At the r2SCAN level, non-crystalline Fe-B-Co-Mo (13 at.% B, 11 at.% Co and 10 at.% Mo, balance Fe) (remark: a learned potential made the glass) shows a vibrational entropy at 300 K of 3.28 k_B per atom and a zero-point energy of 43.3 meV/atom.
At the r²SCAN+rVV10 level, Si₃N₂ glass (mass density 2.467 g cm⁻³) (remark: a learned potential made the glass) shows a vibrational entropy at 300 K of 1.64 k_B per atom and a zero-point energy of 90.4 meV/atom.
At the r²SCAN+rVV10 level, amorphous Sn58Ga22Al20 oxide (remark: a learned potential made the glass) shows a vibrational entropy at 300 K of 2.18 k_B per atom and a zero-point energy of 73.5 meV/atom.
At the r²SCAN+rVV10 level, Si₀.₅₆₂N₀.₄₃₈:H glass (11 at.% H, mass density 2.552 g cm⁻³) (remark: a learned potential made the glass) shows a vibrational entropy at 300 K of 1.40 k_B per atom and a zero-point energy of 112 meV/atom.
According to r²SCAN+rVV10, Si-S-Ge glass (34 at.% S and 22 at.% Ge, balance Si) (remark: a learned potential made the glass) has a vibrational entropy at 300 K of 3.09 k_B per atom and a zero-point energy of 49.9 meV/atom.
According to r²SCAN+rVV10, amorphous Hf56Zr20La19Y5 oxide (remark: a learned potential made the glass) has a vibrational entropy at 300 K of 2.56 k_B per atom and a zero-point energy of 63.8 meV/atom.
At the r²SCAN+rVV10 level, indium gallium tin tungsten oxide glass (Ga/(In+Ga+Sn+W) = 0.21, Sn/(In+Ga+Sn+W) = 0.14, W/(In+Ga+Sn+W) = 0.1) (remark: a learned potential made the glass) shows a vibrational entropy at 300 K of 2.55 k_B per atom and a zero-point energy of 65.7 meV/atom.
According to r²SCAN+rVV10, Te-Ge-Sb glass (30 at.% Ge and 18 at.% Sb, balance Te) (remark: a learned potential made the glass) has a vibrational entropy at 300 K of 5.71 k_B per atom and a zero-point energy of 19.3 meV/atom.
At the r²SCAN+rVV10 level, Ge-Te-Se-As glass (29 at.% Te, 22 at.% Se and 7 at.% As, balance Ge) (remark: a learned potential made the glass) shows a vibrational entropy at 300 K of 5.16 k_B per atom and a zero-point energy of 23.9 meV/atom.
At the r²SCAN+rVV10 level, S-Ge-Se glass (25 at.% Ge and 8 at.% Se, balance S) (remark: a learned potential made the glass) shows a vibrational entropy at 300 K of 3.84 k_B per atom and a zero-point energy of 41.8 meV/atom.
According to r²SCAN+rVV10, tantalum germanium oxide glass (Ge/(Ta+Ge) = 0.33) (remark: a learned potential made the glass) has a vibrational entropy at 300 K of 2.39 k_B per atom and a zero-point energy of 74.3 meV/atom.
At the r²SCAN+rVV10 level, hafnium strontium oxide glass (Sr/(Hf+Sr) = 0.31) (remark: a learned potential made the glass) shows a vibrational entropy at 300 K of 2.72 k_B per atom and a zero-point energy of 61.7 meV/atom.
According to r²SCAN+rVV10, Sn-doped ZnO glass (22 cation % Sn) (remark: a learned potential made the glass) has a vibrational entropy at 300 K of 2.71 k_B per atom and a zero-point energy of 60.3 meV/atom.
According to r2SCAN, non-crystalline Co-Ta-B (16 at.% Ta and 7 at.% B, balance Co) (remark: a learned potential made the glass) has a vibrational entropy at 300 K of 3.58 k_B per atom and a zero-point energy of 38.7 meV/atom.
At the r²SCAN+rVV10 level, tin indium germanium aluminum oxide glass (In/(Sn+In+Ge+Al) = 0.24, Ge/(Sn+In+Ge+Al) = 0.22, Al/(Sn+In+Ge+Al) = 0.08) (remark: a learned potential made the glass) shows a vibrational entropy at 300 K of 2.33 k_B per atom and a zero-point energy of 71.1 meV/atom.
According to r²SCAN+rVV10, gallium tin indium tungsten oxide glass (Sn/(Ga+Sn+In+W) = 0.26, In/(Ga+Sn+In+W) = 0.25, W/(Ga+Sn+In+W) = 0.06) (remark: a learned potential made the glass) has a vibrational entropy at 300 K of 2.44 k_B per atom and a zero-point energy of 68.5 meV/atom.
According to r²SCAN+rVV10, silicon titanium lanthanum zirconium oxide glass (Ti/(Si+Ti+La+Zr) = 0.25, La/(Si+Ti+La+Zr) = 0.18, Zr/(Si+Ti+La+Zr) = 0.06) (remark: a learned potential made the glass) has a vibrational entropy at 300 K of 2.04 k_B per atom and a zero-point energy of 86.5 meV/atom.
According to r²SCAN+rVV10, Sb-Se glass (43 at.% Se, balance Sb) (remark: a learned potential made the glass) has a vibrational entropy at 300 K of 5.54 k_B per atom and a zero-point energy of 20.4 meV/atom.
According to r²SCAN+rVV10, IGTO glass (Sn:In:Ga = 65:28:7) (remark: a learned potential made the glass) has a vibrational entropy at 300 K of 2.44 k_B per atom and a zero-point energy of 67.0 meV/atom.
According to r²SCAN+rVV10, silicon boron zinc oxide glass (B/(Si+B+Zn) = 0.22, Zn/(Si+B+Zn) = 0.15) (remark: a learned potential made the glass) has a vibrational entropy at 300 K of 1.82 k_B per atom and a zero-point energy of 105 meV/atom.
According to r²SCAN+rVV10, boron barium silicon oxide glass (Ba/(B+Ba+Si) = 0.17, Si/(B+Ba+Si) = 0.17) (remark: a learned potential made the glass) has a vibrational entropy at 300 K of 1.89 k_B per atom and a zero-point energy of 113 meV/atom.
At the r²SCAN+rVV10 level, hafnium barium aluminum oxide glass (Hf₀.₇₉Ba₀.₁₂Al₀.₀₉O₁.₈₃₅) (remark: a learned potential made the glass) shows a vibrational entropy at 300 K of 2.54 k_B per atom and a zero-point energy of 66.9 meV/atom.
At the r²SCAN+rVV10 level, Te-Ge glass (45 at.% Ge, balance Te) (remark: a learned potential made the glass) shows a vibrational entropy at 300 K of 5.56 k_B per atom and a zero-point energy of 20.4 meV/atom.
At the r²SCAN+rVV10 level, tantalum titanium bismuth oxide glass (Ti/(Ta+Ti+Bi) = 0.3, Bi/(Ta+Ti+Bi) = 0.2) (remark: a learned potential made the glass) shows a vibrational entropy at 300 K of 2.50 k_B per atom and a zero-point energy of 68.9 meV/atom.